With DFT-r2SCAN, we obtain for Zr3Al2O in P4132 an E_above_hull of 4 meV atom⁻¹, an E_coh per atom of 5.84 eV/atom, a Fermi-level density of states of 0.30 per eV per atom, an unrenormalized Sommerfeld coefficient γ_0 of 4.32 mJ/(mol K²) and a density of 5.71 g/cm3.
Calculations on Ni₄Mg₈Ca in I4/mmm, #139 with DFT-r2SCAN yield an E_above_hull of 57 meV atom⁻¹, an E_coh per atom of 2.72 eV/atom, a Fermi-level density of states of 0.46 per eV per atom, an unrenormalized Sommerfeld coefficient γ_0 of 14.0 mJ/(mol K²) and a density of 3.40 g/cm3.
Calculations on Al₂Pd₃NiLa₂ in P3m1, #156 with DFT-r2SCAN yield an E_above_hull of 46 meV atom⁻¹, an E_coh per atom of 4.79 eV/atom, a Fermi-level density of states of 0.54 per eV per atom, an unrenormalized Sommerfeld coefficient γ_0 of 10.16 mJ/(mol K²) and a density of 7.26 g/cm3.
With DFT-r2SCAN, we obtain for In₄La₃Ca in P4/mmm, #123 an E_above_hull of 21 meV atom⁻¹, an E_coh per atom of 3.55 eV/atom, a Fermi-level density of states of 0.66 per eV per atom, an unrenormalized Sommerfeld coefficient γ_0 of 12.48 mJ/(mol K²) and a density of 6.29 g/cm3.
With DFT-r2SCAN, we obtain for Sn₃Rh₄Y in R3̄m, #166 an E_above_hull of 73 meV atom⁻¹, an E_coh per atom of 5.05 eV/atom, a Fermi-level density of states of 0.43 per eV per atom, an unrenormalized Sommerfeld coefficient γ_0 of 8.00 mJ/(mol K²), a density of 9.94 g/cm3 and a ΔH_f (incl. SOC) of -0.587 eV/atom.
Calculations on InZr in I4₁/amd, #141 with DFT-r2SCAN yield an E_above_hull of 43 meV atom⁻¹, an E_coh per atom of 4.44 eV/atom, a Fermi-level density of states of 0.40 per eV per atom, an unrenormalized Sommerfeld coefficient γ_0 of 1.88 mJ/(mol K²) and a density of 7.61 g/cm3.
With r²SCAN+rVV10, we obtain for InLa₂CaO in P4/mmm, #123 an E_above_hull of 33 meV atom⁻¹, an E_coh per atom of 4.84 eV/atom, a Fermi-level density of states of 0.47 per eV per atom, an unrenormalized Sommerfeld coefficient γ_0 of 5.55 mJ/(mol K²) and a density of 5.97 g/cm3.
Calculations on InIrLa₂ in Cmcm, #63 with DFT-r2SCAN yield an E_above_hull of 3 meV atom⁻¹, an E_coh per atom of 5.10 eV/atom, a Fermi-level density of states of 0.60 per eV per atom, an unrenormalized Sommerfeld coefficient γ_0 of 5.60 mJ/(mol K²), a density of 8.35 g/cm3 and a ΔH_f (incl. SOC) of -0.733 eV/atom.
With DFT-r2SCAN, we obtain for Fe₃WSc₂ in P6₃/mmc, #194 an E_above_hull of 102 meV atom⁻¹, an E_coh per atom of 5.02 eV/atom, a Fermi-level density of states of 0.86 per eV per atom, an unrenormalized Sommerfeld coefficient γ_0 of 12.18 mJ/(mol K²), a density of 7.97 g/cm3 and a ΔH_f (incl. SOC) of -0.020 eV/atom.
With DFT-r2SCAN, we obtain for NbInNiSe₃ in P2₁/m, #11 an E_above_hull of 78 meV atom⁻¹, an E_coh per atom of 4.18 eV/atom, a Fermi-level density of states of 0.13 per eV per atom, an unrenormalized Sommerfeld coefficient γ_0 of 1.80 mJ/(mol K²) and a density of 6.12 g/cm3.
With DFT-r2SCAN, we obtain for Rh₃YGe₂ in P6/mmm, #191 an E_above_hull of 25 meV atom⁻¹, an E_coh per atom of 5.56 eV/atom, a Fermi-level density of states of 0.25 per eV per atom, an unrenormalized Sommerfeld coefficient γ_0 of 3.60 mJ/(mol K²) and a density of 8.95 g/cm3.
With r²SCAN+rVV10, we obtain for CaCrC in P4/nmm an E_above_hull of 125 meV atom⁻¹, an E_coh per atom of 4.60 eV/atom, a Fermi-level density of states of 0.44 per eV per atom, an unrenormalized Sommerfeld coefficient γ_0 of 3.12 mJ/(mol K²) and a density of 3.57 g/cm3.